Computed values

According to r2SCAN+rVV10, K3SnGe2Br9 [P-3m1, no. 164] has a zz component of the Sn electric-field-gradient tensor in its principal axis system of -1.30 ×10²¹ V/m², a ηQ(Sn) of 0.00, a zz component of the Ge electric-field-gradient tensor in its principal axis system of -0.044 ×10²¹ V/m², a ηQ(Ge) of 0.00, an abs(CQ) for Ge of 0.207 MHz and a highest Ge NQR frequency of 0.035 MHz.
According to DFT (r2SCAN), Er4Rh7Sb6 [Im-3m, no. 229] has a CIE L* of 77, a CIELAB a* of -1, a b* of 8 and a C* of 8.